Task: estimate the DFT-PBEsol result for Sc_{Mn} in manganese ruthenium antimonide (MnRu2Sb) (Fm-3m, no. 225) (substitution level 1/8).
Answer: a-axis length 6.179 angstrom, doped-site bond distance d_avg, averaged over the 8 nearest neighbours 2.716 angstrom and change in average atomic volume 0.909 %

Task: estimate the GW (G0W0@HSE06) result for lead aluminum tantalum oxide (Pb2AlTaO6) (P4/mmm, no. 123) (fixed Pb2FeTaO6 cell).
Answer: theoretical smallest direct gap 3.408 eV and median of the energy distribution of optical transitions 7.811 eV

Q: What does DFT-PBEsol give for Mn4Fe2AlGa (Pmmm) (2 + 2 superlattice)?
A: The net magnetization is 1.4 Bohr magnetons per atom.

Task: estimate the r²SCAN with spin–orbit coupling result for ordered CaI0.5Br1.5 (R-3m, no. 166).
Answer: r2SCAN band gap with spin-orbit coupling 4.20 eV

Q: What does GW (G0W0@HSE06) give for ordered In0.6Sc0.4N (C2/m, no. 12)?
A: The theoretical smallest direct gap is 2.835 eV.

Q: What does DFT-r2SCAN give for barium palladium niobium oxide (Ba2PdNbO6) (Fm-3m, no. 225) (remark: metallic, and in good metals electrons carry most of the heat)?
A: The K/G is 5.87, the longitudinal acoustic velocity is 5.27 km/s, the transverse elastic wave velocity vt is 1.97 km/s, the mean sound speed is 2.23 km/s, the Debye temperature θD is 277 K and the κ_min is 0.89 W/m·K.

Q: What does DFT-r2SCAN give for BaCaHg2Al2 intermetallic (P-3m1, no. 164) (remark: without LO-TO splitting)?
A: The top zone-centre optical mode is 253 cm⁻¹.

Q: What does DFT-PBEsol give for HfZr2Ga3Al6 intermetallic (Fmmm, no. 69)?
A: The DOS within ~0.4 eV of EF is 0.324 states/eV per atom, the G_VRH is 87.14 GPa, the Hill Young's modulus EH is 207.5 GPa, the highest phonon frequency at q = 0 for the cell used in the calculation is 335.6 cm⁻¹, the E_mix (ref. HfGaAl2 and ZrGaAl2, both I4/mmm) is 0.001 meV per atom and the Poisson's ratio (Hill) is 0.191.

Task: estimate the DFT-r2SCAN result for La6CoNiAg2 intermetallic (R-3, no. 148).
Answer: cell volume per atom 30 Å³ per atom

Q: What does r²SCAN+U+rVV10 give for FeI2 (ferrous iodide) (C2/m, no. 12) (300 K)?
A: The lattice thermal conductivity κL is 1.8 W/m·K, the isotope-pure lattice thermal conductivity (LTC) is 1.8 W/m·K, the lattice thermal conductivity κL for 100 nm grains is 1.5 W/m·K, the thermal diffusivity α (lattice only) is 1.4 mm²/s, the heat capacity at constant volume (Cv) is 1.25 MJ/(m³ K) and the heat-capacity-weighted anharmonic phonon linewidth as a percentage of frequency is 4.1.

Task: estimate the r²SCAN+rVV10 result for the PdSe2 monolayer/Zn (10-10) interface.
Answer: change in vacuum level upon adsorption of the 2D material 0.215 eV

Q: What does DFT-r2SCAN give for ZrGe (zirconium monogermanide) (Cmcm, no. 63) (without spin polarization)?
A: The E_f is -0.9 eV per atom.